Calculated properties

Compound, Symmetry, Functional, Result
Ba3Pd2Ga2, Immm, r²SCAN, colour CIELAB (L*) 78; colour CIELAB (a*) -1; colour CIELAB (b*) 4; colour CIELAB (C*) 4
SnNi₉Sb₂, "P4/mmm, no. 123", r²SCAN, resistivity times mean free path along worst axis 20.7 ×10⁻¹⁶ Ω m²